Calculated properties

DFT-HSE06 gives rhombohedral Sc$_2$In$_2$S in R$\bar{3}$m, rhombohedral a cell volume V (hexagonal axes) of 337.4 Å³, a number of formula units Z of 3 and a volume per atom of 22.49 Å³.

revPBE predicts that wolframite NiWO$_4$ has a cell volume V of 133.8 Å³ and a number of atoms in the cell of 12.

DFT-r2SCAN predicts that rhombohedral Si$_3$Ge$_3$N$_8$ in R$\bar{3}$m, rhombohedral has a cell volume V (hexagonal axes) of 383.0 Å³ and a number of formula units Z of 3.

DFT-PBEsol gives orthorhombic NbWMoFe in Imm2, orthorhombic a cell volume V (Z = 2) of 117.7 Å³.

DFT-r2SCAN predicts that tetragonal La$_2$Fe$_2$O$_3$S$_2$ in I4/mmm, tetragonal has a cell volume V of 291.5 Å³, a number of atoms in the cell of 18 and a volume per atom of 16.20 Å³.

DFT (LDA) predicts that trigonal BeTe in P$\bar{3}$m1, trigonal has a cell volume V of 88.11 Å³, a number of atoms in the cell of 4 and a volume per atom of 22.03 Å³.

DFT-PBEsol gives trigonal Pb$_2$MnO$_3$ in P$\bar{3}$m1, trigonal a cell volume V of 86.53 Å³ and a number of formula units Z of 1.

DFT-HSE06 predicts that hexagonal LuZn$_3$P$_3$ in P6$_3$/mmc, hexagonal has a cell volume V of 269.8 Å³ and a number of atoms in the cell of 14.

MACE-MPA-0 (machine-learned potential) predicts that hexagonal ZrO has a cell volume V (Z = 3) of 78.84 Å³.

rigid-ion Morse (force field) gives tetragonal SnSiO$_4$ in P$\bar{4}$2$_1$m, tetragonal a cell volume V of 120.9 Å³ and a number of atoms in the cell of 12.

DFT-PBEsol gives Zr4Hf3TiGe4 in I-42m a cell volume V of 454.2 Å³ and a number of formula units Z of 2.

GFN1-xTB (tight binding) gives trigonal GaAl$_5$As$_6$ in P3m1, trigonal a cell volume V of 264.6 Å³ and a number of atoms in the cell of 12.

DFT-r2SCAN gives tetragonal ZnF$_2$ in I$\bar{4}$2d, tetragonal a cell volume V (Z = 4) of 281.2 Å³.

DFT-r2SCAN gives tetragonal BiVO$_4$ in P4/nbm, tetragonal a cell volume V of 151.3 Å³, a number of formula units Z of 2 and a volume per atom of 12.61 Å³.

DFT-PBE predicts that tetragonal Cs$_4$PbMnS$_4$ in I$\bar{4}$, tetragonal has a cell volume V (Z = 2) of 709.0 Å³.

optB88-vdW gives orthorhombic Mo$_2$STe$_3$ in Imm2, orthorhombic a cell volume V of 611.3 Å³ and a number of formula units Z of 4.

PET-OMat-S (machine-learned potential) predicts that monoclinic Al$_3$BAs$_4$ in Cm, monoclinic has a cell volume V (16 atoms) of 337.0 Å³.

PET-OMat-S (machine-learned potential) gives AuSnBi2 in Pmmn a cell volume V of 242.7 Å³, a number of atoms in the cell of 8 and a volume per atom of 30.34 Å³.

MACE-MPA-0 (machine-learned potential) predicts that trigonal Hf$_2$ZrCN$_2$ in P$\bar{3}$m1, trigonal has a cell volume V (6 atoms) of 72.30 Å³.

DFT-PBEsol predicts that rhombohedral Ga$_4$Al$_3$N$_4$As$_3$ in R3m, rhombohedral has a cell volume V (hexagonal axes) of 647.7 Å³ and a number of atoms in the cell of 42.

DFT-HSE06 gives hexagonal KCuSe in P6$_3$/mmc, hexagonal a cell volume V of 147.9 Å³ and a number of atoms in the cell of 6.

DFT-r2SCAN predicts that MgZnSe2 in I-42d has a cell volume V of 391.0 Å³ and a number of atoms in the cell of 16.

r2SCAN+U+rVV10 predicts that triclinic Gd$_3$CuO$_6$ in P$\bar{1}$, triclinic has a cell volume V of 132.1 Å³, a number of atoms in the cell of 10 and a volume per atom of 13.21 Å³.

r2SCAN+rVV10 gives cubic Sc$_{32}$RuBi$_{15}$Sb$_{16}$ in Pm$\bar{3}$m, cubic a cell volume V (Z = 1) of 1647 Å³.